First-principles data

Within DFT-HSE06, YZn2Al3 in P6/mmm is found to have a density of states within about 0.2 eV of the Fermi level of 0.337 states/eV per atom.
The (110) surface plane of MoCoGa in I4mm (slab thickness = 13.7 Å) was studied in vdW-DF2, where its density of states within about 0.2 eV of the Fermi level equals 0.847 states/eV per atom, its spin polarisation near the Fermi level equals 19.91 % and its largest spin moment on one atom equals 0.492 μB.
V2GaC MAX phase (under biaxial strain of -1% in the (0001) plane) was studied in WC, where its density of states within about 0.2 eV of the Fermi level equals 0.571 states/eV per atom.
3R-TaSe2 in R3m (4 GPa) was studied in r²SCAN+rVV10, where its density of states within about 0.2 eV of the Fermi level equals 0.744 states/eV per atom and its mean Fermi velocity equals 2.923 10⁵ m/s.
Within r²SCAN+rVV10, a 2D slab of GeGa2Se4 is found to have a density of states within about 0.2 eV of the Fermi level of 0.199 states/eV per atom.
SnSb in R3m was studied in rVV10, where its density of states within about 0.2 eV of the Fermi level equals 0.144 states/eV per atom, its shear modulus (Hill average) equals 13.59 GPa, its Young's modulus (Hill average) equals 35.42 GPa, its elastic constant C11 equals 60.12 GPa, its elastic constant C12 equals 22.32 GPa and its elastic constant C13 equals 17.05 GPa.
Within SCAN+rVV10, the (100) surface of Ca2PtAu in P21/m (10.8 Å film) (remark: doubtful) is found to have a density of states within about 0.2 eV of the Fermi level of 0.357 states/eV per atom.
Ca2ScAg4Ge3 in P-4m2 (in the unit cell of Ca2ScPd4Ge3) was studied in DFT-r2SCAN, where its density of states within about 0.2 eV of the Fermi level equals 0.376 states/eV per atom, its shear modulus (Hill average) equals 22.87 GPa, its Young's modulus (Hill average) equals 64.09 GPa, its elastic constant C11 equals 145.3 GPa, its elastic constant C12 equals 67.26 GPa and its elastic constant C13 equals 101.8 GPa.
Within WC, Y2ZnIn in P4/mmm is found to have a density of states within about 0.2 eV of the Fermi level of 0.742 states/eV per atom and a mean Fermi velocity of 3.145 10⁵ m/s.
ZrSeTe in C2/m (-1.6% uniaxial strain along [010]) was studied in r²SCAN+D3(BJ), where its density of states within about 0.2 eV of the Fermi level equals 0.115 states/eV per atom, its energy relative to the unstrained cell equals 1.981 meV/atom and its uniaxial stress, positive in tension equals -1.341 GPa.
Within r²SCAN+rVV10, LaRhNiGa2 in P4/nmm is found to have a density of states within about 0.2 eV of the Fermi level of 0.514 states/eV per atom.
The (110) surface plane of L10 CoNi (slab thickness = 3.4 Å) was studied in DFT-PBEsol, where its density of states within about 0.2 eV of the Fermi level equals 1.325 states/eV per atom, its spin polarisation near the Fermi level equals -77.54 % and its largest spin moment on one atom equals 1.920 μB.
Within DFT-r2SCAN, PtNi2Al in I-4m2 is found to have a density of states within about 0.2 eV of the Fermi level of 0.959 states/eV per atom, a mean Fermi velocity of 2.581 10⁵ m/s, a spin polarisation near the Fermi level of -69.87 % and a largest spin moment on one atom of 0.590 μB.
NpFe2Si2 in I4/mmm (under biaxial strain of +1.5% in the (001) plane) was studied in PBEsol+SOC (remark: doubtful), where its density of states within about 0.2 eV of the Fermi level equals 1.652 states/eV per atom and its largest spin moment on one atom equals 0.033 μB.
Zr2WTa3 in R-3m was studied in DFT-r2SCAN, where its density of states within about 0.2 eV of the Fermi level equals 1.428 states/eV per atom, its Drude plasma energy (mean over directions) equals 3.845 eV, its Drude plasma energy (in the basal plane) equals 3.792 eV, its Drude plasma energy (along c) equals 3.949 eV, its resistivity times mean free path, ρλ (mean over directions) equals 9.894 10⁻¹⁶ Ω m² and its resistivity times mean free path, ρλ (in the basal plane) equals 10.37 10⁻¹⁶ Ω m².
Au4Ge in I4/m was studied in r²SCAN+SOC, where its density of states within about 0.2 eV of the Fermi level equals 0.312 states/eV per atom.